Q: What does r2SCAN+rVV10 give for F-43m AlP(110) on I-42d ZnGeAs2(110)?
A: The work of separation is 1.91 J/m², the minimum interfacial distance is 2.34 Å and the dipole potential step across the interface is -0.0607 eV.

Task: estimate the r2SCAN+rVV10 result for Ag(111) deposited on LiGa(111).
Answer: work of separation 1.33 J/m², minimum interfacial distance 2.42 Å and V_CPD 1.31 eV

Q: What does r2SCAN+rVV10 give for Ir(001) on a molybdite-type MoO₃(100) substrate (remark: this method failed a lab check: a work of adhesion's change between two substrates)?
A: The work of separation is 0.99 J/m², the adhesion work (no more than twice the surface energy of the metal) is 0.99 J/m² and the Young–Dupré contact angle is 136 deg.

Task: estimate the r2SCAN+rVV10 result for NbSb₂(101̄) deposited on W₅Si₃(110).
Answer: work of separation 2.09 J/m², minimum interfacial distance 2.56 Å and V_CPD 0.159 eV

Q: What does r2SCAN+rVV10 give for FeAl₃Si₂(001) deposited on Ru(101̄0), lattice match 2?
A: The work of separation is 5.14 J/m², the minimum interfacial distance is 2.31 Å and the V_CPD is -0.205 eV.

Q: What does r2SCAN+rVV10 give for Rh(100) deposited on TiC(100)?
A: The work of separation is 3.78 J/m², the minimum interfacial distance is 2.08 Å and the V_CPD is 0.546 eV.

Q: What does r2SCAN+rVV10 give for FePt(001) deposited on SrWO₄(001) (remark: this method failed a lab check: work of separation)?
A: The work of separation is 1.22 J/m².

Q: What does r2SCAN+rVV10 give for Ir(001) on RuO2(110) (rutile structure)?
A: The work of separation is 2.51 J/m², the adhesion work (no more than twice the surface energy of the metal) is 2.51 J/m², the Young–Dupré contact angle is 107 deg and the equilibrium interfacial distance d0 is 1.50 Å.

Task: estimate the r2SCAN+rVV10 result for Ti₂GaN(0001) deposited on 4H SiC(0001)A, lattice match 2 (remark: this method failed a lab check: work of separation).
Answer: work of separation 5.46 J/m²